Computed values

## B4 Ba5 F2 O10 (space group C2/c, No. 15), 300 K
r2SCAN meta-GGA results
phonon frequency below which 50% of the heat is carried for a grain size of 100 nm: 38 cm⁻¹

## MgSiO₃ perovskite, 600 K
r2SCAN meta-GGA results
phonon frequency below which 50% of the heat is carried for a grain size of 100 nm: 162 cm⁻¹
phonon frequency below which 90% of the heat is carried for a grain size of 100 nm: 544 cm⁻¹

## Ba1 Co4 O12 Sb2 (space group I4/m, No. 87), 300 K
r²SCAN+U results
phonon frequency below which 50% of the heat is carried for a grain size of 100 nm: 121 cm⁻¹
phonon frequency below which 90% of the heat is carried for a grain size of 100 nm: 298 cm⁻¹

## Mg2MnO4 (space group Cmmm), at 300 K
r²SCAN+U results
phonon frequency below which 50% of the heat is carried for a grain size of 100 nm: 187 cm⁻¹
phonon frequency below which 90% of the heat is carried for a grain size of 100 nm: 386 cm⁻¹

## S5 Sm2 Sn1 (space group Pbam, No. 55), 300 K
r2SCAN meta-GGA results
phonon frequency below which 50% of the heat is carried for a grain size of 100 nm: 75 cm⁻¹
phonon frequency below which 90% of the heat is carried for a grain size of 100 nm: 155 cm⁻¹

## Ga2 O8 Si2 Sr1 (space group C2/c, No. 15), 300 K
r2SCAN meta-GGA results
phonon frequency below which 50% of the heat is carried for a grain size of 100 nm: 52 cm⁻¹
phonon frequency below which 90% of the heat is carried for a grain size of 100 nm: 212 cm⁻¹

## monoclinic ErNbO₄, 600 K
r2SCAN meta-GGA results
phonon frequency below which 50% of the heat is carried for a grain size of 100 nm: 82 cm⁻¹
phonon frequency below which 90% of the heat is carried for a grain size of 100 nm: 410 cm⁻¹

## Si64 Zn1 (space group P4̄3m, No. 215), 300 K
r2SCAN meta-GGA results
phonon frequency below which 50% of the heat is carried for a grain size of 100 nm: 152 cm⁻¹
phonon frequency below which 90% of the heat is carried for a grain size of 100 nm: 306 cm⁻¹

## O4 Pd1 S1 (space group P4₂/m, No. 84), 300 K
r2SCAN meta-GGA results
phonon frequency below which 50% of the heat is carried for a grain size of 100 nm: 92 cm⁻¹
phonon frequency below which 90% of the heat is carried for a grain size of 100 nm: 186 cm⁻¹

## ferroelectric KH₂PO₄, 300 K
r2SCAN meta-GGA results
phonon frequency below which 50% of the heat is carried for a grain size of 100 nm: 59 cm⁻¹
phonon frequency below which 90% of the heat is carried for a grain size of 100 nm: 207 cm⁻¹

## O10 Si3 Sr1 Y2 (space group P1̄, No. 2), 600 K
r2SCAN meta-GGA results
phonon frequency below which 50% of the heat is carried for a grain size of 100 nm: 68 cm⁻¹
phonon frequency below which 90% of the heat is carried for a grain size of 100 nm: 310 cm⁻¹

## Ho1 N1 (space group Fm3̄m, No. 225), 300 K
r2SCAN meta-GGA results
phonon frequency below which 50% of the heat is carried for a grain size of 100 nm: 126 cm⁻¹
phonon frequency below which 90% of the heat is carried for a grain size of 100 nm: 350 cm⁻¹